Simulation summary

Calculations on zinc mercury sulfide (ZnHgS2) (space group Pmn2_1, orthorhombic) with DFT-r2SCAN yield a volume of the conventional unit cell of 187.7 Å³, a number of formula units Z of 2 and a volume per atom of 23.47 Å³.
Calculations on Cu2HgSnSe2Te2 (space group C2) with DFT-PBEsol yield a volume of the conventional unit cell (Z = 2) of 427.2 Å³.
With HSEsol+SOC, we obtain for Rh3Ga (space group Pm-3m) a volume of the conventional unit cell (Z = 1) of 53.31 Å³.
With DFT-r2SCAN, we obtain for sodium calcium tantalum arsenide (Na2CaTaAs3) (space group Pnma, orthorhombic) a volume of the conventional unit cell (Z = 4) of 739.2 Å³.
Calculations on KCaBr3 (space group Cmcm) with DFT-r2SCAN yield a volume of the conventional unit cell of 645.8 Å³ and a number of atoms in the cell of 20.
Calculations on TiRe2S3Se3 (space group Cm, monoclinic) with DFT (LDA) yield a volume of the conventional unit cell (Z = 2) of 326.2 Å³ and a volume per atom of 18.12 Å³.
Calculations on ScInYGaN4 (space group P2/m, monoclinic) with PET-OMat-S (machine-learned potential) yield a volume of the conventional unit cell of 99.85 Å³ and a number of formula units Z of 1.
Calculations on LiYbCd (space group P-6m2) with DFT-PBEsol yield a volume of the conventional unit cell of 216.7 Å³ and a number of formula units Z of 3.
Calculations on CeEuCuTeSe2 (space group Cmcm) with r2SCAN+rVV10 yield a volume of the conventional unit cell (24 atoms) of 661.7 Å³ and a volume per atom of 27.57 Å³.
With DFT-PBEsol, we obtain for SrCaHfZrO6 (space group F-43m, cubic) a volume of the conventional unit cell of 552.3 Å³ and a number of formula units Z of 4.
Calculations on B2 KCl (space group Pm-3m) with r2SCAN+D3(BJ) yield a volume of the conventional unit cell (2 atoms) of 51.95 Å³ and a volume per atom of 25.98 Å³.
Calculations on copper mercury indium selenide (CuHg2InSe4) (space group I-4, tetragonal) with DFT-HSE06 yield a volume of the conventional unit cell of 432.1 Å³ and a number of formula units Z of 2.
With DFT-r2SCAN, we obtain for the Ru-Ir-Cu-Zn compound RuIrCu2Zn4 (space group Amm2, orthorhombic) a volume of the conventional unit cell (16 atoms) of 207.2 Å³.
Calculations on IrPdNi4Ge4Si2 (space group I4mm) with DFT-PBEsol yield a volume of the conventional unit cell (Z = 2) of 327.3 Å³ and a volume per atom of 13.64 Å³.
Calculations on PdNi3Ge4 (space group Pm) with DFT-PBE yield a volume of the conventional unit cell (Z = 1) of 115.8 Å³ and a volume per atom of 14.48 Å³.
With r2SCAN+U, we obtain for CsCuO (space group Cmcm) a volume of the conventional unit cell of 311.6 Å³ and a number of atoms in the cell of 12.